Task: estimate the r2SCAN shifted to the HSE06 gap with spin–orbit coupling result for PbSrLi$_2$Sb$_2$ (P$\bar{3}$m1).
Answer: calculated absorption onset energy minus bandgap 0.24 eV, direct optical absorption onset E$_{onset}$ at 10 μm⁻¹ 0.86 eV, direct optical absorption coefficient α at λ = 589 nm 68 per μm and η$_{max}$ of an ideal 0.5 μm thick solar cell (direct transitions only) 4.4 %

Q: What does r2SCAN shifted to the HSE06 gap give for BeSnN2 (Pna21)?
A: The calculated absorption onset energy minus bandgap is 0.07 eV, the direct optical absorption onset E$_{onset}$ at 10 μm⁻¹ is 3.46 eV, the direct optical absorption coefficient α at λ = 589 nm is 0.00 per μm and the η$_{max}$ of an ideal 0.5 μm thick solar cell (direct transitions only) is 10.2 %.